r2SCAN+D3(BJ) gives Ti4Nb4SeS3 (space group I4mm) a volume of the unit cell of 406.9 Å³ and a number of formula units Z of 2.

DFT-PBE predicts that Ag2IBr (space group P4/nmm) has a volume of the unit cell of 217.3 Å³ and a number of formula units Z of 2.

vdW-DF predicts that NiPtAu8 (space group P4/m) has a volume of the unit cell (Z = 1) of 179.2 Å³ and a volume per atom of 17.92 Å³.

DFT-r2SCAN predicts that NbO2 (space group I4_1/amd) has a volume of the unit cell of 141.8 Å³ and a number of atoms in the cell of 12.

r2SCAN+rVV10 predicts that CuHgO2 (space group P21/c) has a volume of the unit cell of 101.6 Å³ and a number of formula units Z of 2.

HISS gives SnGe5Si2 (space group Pmm2) a volume of the unit cell (8 atoms) of 184.3 Å³.

r2SCAN+rVV10 predicts that SrGa4S7 (space group C2/c) has a volume of the unit cell (Z = 4) of 1157 Å³.

DFT-HSE06 gives In3P2 (space group P-3m1) a volume of the unit cell (5 atoms) of 122.9 Å³.

DFT-r2SCAN gives CsCd4Sb3 (space group P4/mmm) a volume of the unit cell of 262.2 Å³ and a number of formula units Z of 1.

PET-OMAD-S (machine-learned potential) gives Ag2PdSe2 (space group Immm) a volume of the unit cell of 187.2 Å³ and a number of atoms in the cell of 10.

PBE+D3 predicts that corundum-type In2O3 (space group R-3c) has a volume of the unit cell (hexagonal axes) of 400.1 Å³, a number of formula units Z of 6 and a volume per atom of 13.34 Å³.

DFT-r2SCAN gives Ca5Mg (space group P-62m) a volume of the unit cell of 233.9 Å³ and a number of formula units Z of 1.

DFT-PBEsol gives HfNb2WN2 (space group P4mm) a volume of the unit cell (Z = 1) of 78.07 Å³.

DFT-r2SCAN predicts that YRuB2 (space group Pnma) has a volume of the unit cell (Z = 4) of 198.9 Å³.

r2SCAN+D4 predicts that C20F18 (space group C2) has a volume of the unit cell of 851.7 Å³, a number of atoms in the cell of 76 and a volume per atom of 11.21 Å³.

DFT-HSE06 predicts that In4AsPSb2 (space group I-4) has a volume of the unit cell (16 atoms) of 492.8 Å³.

PBEsol+D3 gives RbCuC2 (space group P42/mmc) a volume of the unit cell of 191.0 Å³ and a number of formula units Z of 2.

DFT-r2SCAN predicts that BaTi2HfO6 (space group P4/mmm) has a volume of the unit cell of 118.5 Å³, a number of atoms in the cell of 10 and a volume per atom of 11.85 Å³.

DFT-PBEsol gives Gd2MoO6 (space group I-42m) a volume of the unit cell of 261.2 Å³, a number of formula units Z of 2 and a volume per atom of 14.51 Å³.

optPBE-vdW predicts that MgHfIr2 (space group Immm) has a volume of the unit cell of 131.1 Å³ and a number of formula units Z of 2.

DFT-r2SCAN predicts that LiIn4Se5 (space group R-3m) has a volume of the unit cell (hexagonal axes, 60 atoms) of 1474 Å³.

DFT-r2SCAN gives GdPt2Ga2 (space group P4/nmm) a volume of the unit cell of 184.5 Å³ and a number of atoms in the cell of 10.

mBEEF predicts that Pb6HgSe7 (space group I4/mmm) has a volume of the unit cell (Z = 2) of 812.2 Å³ and a volume per atom of 29.01 Å³.

DFT-r2SCAN predicts that NaNCO (space group R3m) has a volume of the unit cell (hexagonal axes) of 165.5 Å³ and a number of atoms in the cell of 12.

DFT-r2SCAN predicts that Sc2TiN3 (space group P-3m1) has a volume of the unit cell of 63.72 Å³ and a number of formula units Z of 1.

optB88-vdW gives Hf2SnS2Se4 (space group P3m1) a volume of the unit cell of 223.8 Å³ and a number of formula units Z of 1.

Stillinger-Weber (force field) gives Zn3S2Te (space group R3) a volume of the unit cell (hexagonal axes) of 825.2 Å³ and a number of atoms in the cell of 36.

DFT-r2SCAN gives Co2CuGe3 (space group Pnma) a volume of the unit cell of 324.2 Å³ and a number of atoms in the cell of 24.

DFT-r2SCAN predicts that Cs2Li4PSb (space group Pmm2) has a volume of the unit cell of 228.7 Å³ and a number of atoms in the cell of 8.

DFT-r2SCAN predicts that CsAgO (space group I4/mmm) has a volume of the unit cell of 653.5 Å³, a number of formula units Z of 8 and a volume per atom of 27.23 Å³.

DFT-HSE06 gives Ba2MgN6C6O6 (space group R-3) a volume of the unit cell (hexagonal axes, 63 atoms) of 727.1 Å³.

DFT-r2SCAN gives BaMg2Pb3S6 (space group C2/m) a volume of the unit cell of 594.2 Å³ and a number of atoms in the cell of 24.